Calculated properties

We ran HSE06 on TiZrHf6As2 (P4/mmm) and found that its cell volume V is 240.2 Å³ and its number of atoms in the cell is 10.
We ran r²SCAN+U+rVV10 on manganese selenate (Pnma) and found that its cell volume V (24 atoms) is 318.7 Å³.